DFT results

r2SCAN+rVV10 gives Al at infinite dilution in 1T-HfTe$_2$ [P$\bar{3}$m1] (remark: it replaces Hf) a heat of solution at saturation of 0.52 eV and a change of volume of -1.5 Å³ per solute atom.
r2SCAN meta-GGA gives a dilute Si solute in RuB2 [Pmmn] (remark: it replaces B) a heat of solution at saturation of 2.06 eV and a change of volume of 8.0 Å³ per solute atom.
r2SCAN meta-GGA gives Sn at infinite dilution in Ti$_8$BiO$_7$ [Cmmm] (remark: it replaces Bi) a heat of solution at saturation of -0.52 eV and a change of volume of -3.4 Å³ per solute atom.
r2SCAN meta-GGA predicts that a dilute Si solute in Ti3AlC4 [Pm-3m] (remark: it replaces Al) has a heat of solution at saturation of 0.50 eV and a change of volume of -2.6 Å³ per solute atom.
r2SCAN meta-GGA predicts that Cu at infinite dilution in NbS [P$\bar{6}$m2] (remark: it replaces S) has a heat of solution at saturation of -0.42 eV and a change of volume of -0.2 Å³ per solute atom.
r2SCAN meta-GGA predicts that Sn at infinite dilution in B2 NiMn (remark: it replaces Mn) has a heat of solution at saturation of 0.54 eV and a change of volume of 5.8 Å³ per solute atom.